Simulation summary

| Formula | Space group | Functional | Remark | Result |
|---|---|---|---|---|
| trigonal SrMnSO6 | P312 | PBEsol | - | conventional cell volume 104.2 Å³; number of atoms in the cell 9 |
| hexagonal Ba2PbBr3I3 | P-62m | r2SCAN-L | - | unit-cell volume (Z = 1) 320.2 Å³ |
| cubic K2NaMnH6 | Fm-3m | r2SCAN | - | volume of the unit cell (40 atoms) 511.6 Å³ |
| monoclinic Sn5O6 | P21/c | MACE-MPA-0+D3(BJ) (machine-learned potential) | - | unit cell volume (Z = 2) 389.6 Å³ |
| monoclinic SrCu2In5 | C2/m | MACE-MPA-0 (machine-learned potential) | - | unit cell volume (Z = 2) 379.0 Å³ |
| Gd4IrTe3 | I-43m | r2SCAN+rVV10 | - | unit cell volume 1859 Å³; number of atoms in the cell 64 |
| orthorhombic CrO3 | Ama2 | r2SCAN | - | unit-cell volume (Z = 4) 235.5 Å³; volume per atom 14.72 Å³ |
| LaIr2Zn2 | I4/mmm | MACE-MPA-0 (machine-learned potential) | - | cell volume (Z = 2) 189.7 Å³; volume per atom 18.97 Å³ |
| Mo3WOs2Te8 | P1 | HSE06 | - | volume of the unit cell (14 atoms) 358.3 Å³ |
| trigonal PtAgCuAl5 | P3m1 | MACE-MPA-0 (machine-learned potential) | - | unit cell volume (8 atoms) 129.2 Å³ |
| hexagonal GdMgAg | P-62m | PBE | - | unit cell volume (9 atoms) 219.7 Å³; volume per atom 24.41 Å³ |
| rhombohedral HfCr3C2N2 | R-3m | PBEsol | not the ground state; doubtful | unit-cell volume (hexagonal axes) 224.8 Å³; number of atoms in the cell 24 |
| Al2PAs | P-4m2 | PET-MAD-S 1.6 (machine-learned potential) | - | unit cell volume 86.81 Å³; number of atoms in the cell 4 |
| Si3GeN4O2 | P1 | r2SCAN | - | unit-cell volume 116.9 Å³; number of formula units Z 1; volume per atom 11.69 Å³ |
| TiNiZn | P-62m | r2SCAN | - | unit cell volume 120.2 Å³; number of formula units Z 3; volume per atom 13.36 Å³ |
| Ni5Cu3Al4 | P3m1 | PBEsol | - | unit cell volume (12 atoms) 138.7 Å³ |
| kesterite Cu2ZnSnSe4 | - | PBEsol | - | conventional cell volume 363.6 Å³; number of atoms in the cell 16 |
| monoclinic Cu2ZnSiSe3S | Cm | r2SCAN | - | volume of the unit cell 323.7 Å³; number of atoms in the cell 16 |
| tetragonal YScN2 | P4/mmm | rSCAN | - | unit cell volume (4 atoms) 52.40 Å³ |
| hexagonal RbGe | P-62m | PBEsol | - | volume of the unit cell 542.4 Å³; number of formula units Z 6; volume per atom 45.20 Å³ |
| tetragonal Tl2LiInCl6 | P4/mmm | PET-OMat-S (machine-learned potential) | - | unit cell volume (10 atoms) 280.0 Å³; volume per atom 28.00 Å³ |
| Tl3PO4 | P63 | HSE06 | - | unit cell volume 348.0 Å³; number of atoms in the cell 16 |
| β-Na2S2 | - | HSEsol | - | unit cell volume 172.7 Å³; number of formula units Z 2 |
| CuInSe2 | P-4m2 | PBE+D3(BJ) | - | volume of the conventional unit cell 97.67 Å³; number of formula units Z 1 |